According to HSE06, C on the O site in Al$_3$NO$_3$ glass (remark: this method failed its lab check in oxides; a learned potential made the glass) has a standard deviation over sites of the +2/+1 transition level above the valence band edge of 0.23 eV, a standard deviation over sites of the +1/0 transition level above the valence band edge of 0.30 eV, a standard deviation over sites of the 0/-1 transition level above the valence band edge of 0.61 eV, a standard deviation over sites of the -1/-2 transition level above the valence band edge of 0.44 eV, a standard deviation over sites of the +2/0 transition level above the valence band edge of 0.25 eV and a standard deviation over sites of the +1/-1 transition level above the valence band edge of 0.43 eV.